DFT results

formula; space group; functional; result
Ni₃Al₄; C2/m; EAM (force field); volume of the conventional unit cell (Z = 2) 194.6 Å³
Zn₃InGaO₆; R3m; r2SCAN meta-GGA; "cell volume (hexagonal axes, 33 atoms) 401.8 Å³; volume per atom 12.18 Å³"
Li5Fe2O7; C2/c; r²SCAN+U; "unit cell volume 930.7 Å³; number of formula units Z 8"
Ti₂CuAg₃; P6̄m2; r2SCAN meta-GGA; unit cell volume (Z = 1) 95.81 Å³
ScGaAlInO₆; R3; DFT-LDA; unit cell volume (hexagonal axes, Z = 3) 308.0 Å³
Co₂SiGe₂; P3̄m1; r2SCAN meta-GGA; "cell volume (5 atoms) 64.18 Å³; volume per atom 12.84 Å³"
SrBiNbO₅; P2₁/c; r2SCAN meta-GGA; cell volume (64 atoms) 911.4 Å³
YRhSi; I4₁md; r2SCAN meta-GGA; "unit-cell volume 235.8 Å³; number of atoms in the cell 12"